Computed values

| compound | space group | system | theory | remark | formation energy per atom [eV/atom] |
|---|---|---|---|---|---|
| Pd4Se | P-421c | - | DFT-r2SCAN | - | -0.17 |
| W2MoSe4Te2 | P3m1 | - | vdW-DF-C09 | doubtful: it includes the strain energy of another functional's geometry | -0.36 |
| Sr2EuSbO6 | P21/c | - | DFT-r2SCAN | - | -2.74 |
| PdPtNi2Ge2 | P4mm | periodic 1/1 multilayer | DFT-HSE06 | doubtful: it includes the strain energy of another functional's geometry | -0.55 |
| BeZn3Hg2S5Se | Cm | - | PET-MAD-S 1.6 (machine-learned potential) | - | -0.72 |
| GeSi3C3Sn | Amm2 | - | SCAN | doubtful: it includes the strain energy of another functional's geometry | 0.24 |
| Sn2P2S6 | R-3 | - | HSE06+D3 | - | -0.36 |
| Sn7S5Se2 | R-3m | - | DFT-HSE06 | doubtful: it includes the strain energy of another functional's geometry | -0.34 |
| MnP-type PdGe | Pnma | - | r²SCAN+rVV10 | - | -0.43 |
| Mn2ScZrS6 | R3 | - | DFT-r2SCAN | - | -1.47 |
| CuMg31O32 | Pm-3m | - | DFT-r2SCAN | - | -2.90 |
| Fe3Pt4Cu | P4/mmm | - | DFT-HSE06 | - | -0.46 |